DFT results

formula & symmetry & method & net magnetic moment [μB per atom] \\
\hline
ScHSe & No. 187 & PBEsol & 0.0 \\
Fe5Ga & Cmmm & r²SCAN & 2.2 \\
anti-CdCl2-type diyttrium carbide & - & r²SCANh & 0.1 \\
Pd3Te2Se6 & No. 148 & r²SCAN & 0.0 \\
Sr2CuRhO5 & Cmc21 & r²SCAN & 0.0 \\
Ag2CdSiTe4 & No. 82 & r²SCAN+rVV10 & 0.0 \\
Ni2Rh9Pt & No. 123 & r²SCAN & 0.0 \\
Cs2KMn3Cl9 & No. 160 & r²SCAN+U+rVV10 & 0.0 \\
Sc2Co & No. 140 & r²SCAN & 0.0 \\
Pb2PoS & No. 194 & r²SCAN & 0.0 \\
FeNi12Sn3 & No. 123 & r²SCAN & 0.4 \\
Ta2Os4IrGeB2 & No. 127 & r²SCAN & 0.0 \\